First-principles data

Crystal & Space group & Case & Functional & Result \\
\hline
orthorhombic IrZrY & Pnma & - & r²SCAN & volume 22.4 Å³/atom \\
TaTi7Ru6Cu2 & Cm & close pair & r2SCAN+SOC & density of states within about 0.4 eV of the Fermi level 0.516 states/eV per atom \\
tetragonal SnAgCs$_2$Cl$_6$ & I4/mmm & - & r2SCAN+rVV10 & states at the Fermi level per eV per atom of its element (Ag 4d) 0.095; states at the Fermi level per eV per atom of its element (Sn 5s) 0.45; states at the Fermi level per eV per atom of its element (Sn 5p) 0.020; states at the Fermi level per eV per atom of its element (Cl 3p) 0.11 \\
CaPdF5 & C2/c & - & r2SCAN+SOC & calculated band gap 0.00 eV \\
rhombohedral YNaSe$_2$ & R$\bar{3}$m & - & r2SCAN+rVV10 & gap slope with pressure -50.0 meV/GPa; calculated gap slope with log volume 2.16 eV; calculated least direct gap slope with log volume 1.15 eV; hydrostatic bulk modulus 43.1 GPa \\
monoclinic Mn$_3$Zn$_2$O$_8$ & C2/m & - & r2SCAN+U & isochoric specific heat at 298 K 0.551 J/(g K) \\
cubic AgPtMgY & F$\bar{4}$3m & - & r²SCAN & permittivity at 633 nm (ε1) -7.9; permittivity at 633 nm (ε2) 6.3 \\
Aurivillius-phase calcium bismuth tantalate & Cmc2$_1$ & - & r2SCAN shifted to the HSE06 gap & refractive index at 589 nm (along a) 2.28; refractive index at 589 nm (along b) 2.28; refractive index at 589 nm (along c) 2.27 \\
tetragonal Ru$_4$Mn$_2$SbAs & P4/mmm & - & PBEsol+DMFT & largest lasting moment of a d shell in the paramagnet 3.636 μB; largest instantaneous moment of a d shell 3.772 μB \\
orthorhombic Ga$_9$Rh$_4$Y$_{11}$ & Cmmm & - & r²SCAN & nearest neighbours (Y–Rh) 2.71 Å; nearest neighbours (Rh–Ga) 2.80 Å; nearest neighbours (Y–Ga) 3.07 Å \\
MoNiP2 & P63/mmc & - & r²SCAN & plasma frequency 3.40 eV; rms Fermi velocity 4.78 ×10⁵ m/s; resistivity times mean free path 20.8 ×10⁻¹⁶ Ω m²; lowest plasma frequency 3.34 eV; highest plasma frequency 3.51 eV; resistivity times mean free path along best axis 20.1 ×10⁻¹⁶ Ω m² \\
monoclinic Nb$_6$Ta$_3$Ti & P2$_1$/m & - & r²SCAN & volume 17.9 Å³/atom \\